First-principles data

Calculations on N₂SiZn (P6̄m2) with r2SCAN+D3(BJ) yield a volume of the conventional unit cell of 45.58 Å³ and a number of formula units Z of 1.
With r2SCAN, we obtain for O₂Ru (P4₂/mnm) a volume of the conventional unit cell (Z = 2) of 62.56 Å³.
With PBEsol, we obtain for BrClH₂K₄O₂ (Pm) a volume of the conventional unit cell (Z = 1) of 214.9 Å³.
Calculations on GeLi₂Se₃ (Imm2) with rev-vdW-DF2 yield a volume of the conventional unit cell of 286.3 Å³ and a number of formula units Z of 2.
With r2SCAN+U, we obtain for MnO₄V (Imma) a volume of the conventional unit cell of 253.2 Å³ and a number of formula units Z of 4.
Calculations on NiAs-type PtSb with r2SCAN yield a volume of the conventional unit cell (4 atoms) of 83.56 Å³.
With CHGNet 0.3.0 (machine-learned potential), we obtain for CdMgSe₂ (Cmc2₁) a volume of the conventional unit cell of 422.4 Å³ and a number of formula units Z of 4.
Calculations on NbNi₅ (Cmmm) with MACE-MPA-0 (machine-learned potential) yield a volume of the conventional unit cell (Z = 2) of 143.8 Å³.
With r2SCAN, we obtain for AlGaMg₂ (C2/m) a volume of the conventional unit cell of 298.7 Å³ and a number of formula units Z of 4.
With HSE06+D3, we obtain for InTaS4 (P21/c) a volume of the conventional unit cell (Z = 4) of 486.5 Å³.
With r2SCAN, we obtain for GaO₁₂Ti₃Tl₉ (P1) a volume of the conventional unit cell (Z = 2) of 977.0 Å³ and a volume per atom of 19.54 Å³.
With r2SCAN, we obtain for Cl₁₀Cr₂F₂RbTl₃V₂ (P1) a volume of the conventional unit cell (Z = 1) of 493.2 Å³.
With PET-MAD-S 1.6+D3(BJ) (machine-learned potential), we obtain for ordered In₀.₅Ga₀.₅Se (Pm) a volume of the conventional unit cell of 213.4 Å³ and a number of atoms in the cell of 8.
Calculations on Bi (I4/mcm) with PBEsol yield a volume of the conventional unit cell of 988.2 Å³ and a number of atoms in the cell of 32.
Calculations on GaLiS₂ (I4̄2d) with PBEsol yield a volume of the conventional unit cell of 315.4 Å³ and a number of formula units Z of 4.
With PBEsol, we obtain for CuGaTe₂ (R3̄m) a volume of the conventional unit cell (hexagonal axes, Z = 3) of 261.9 Å³.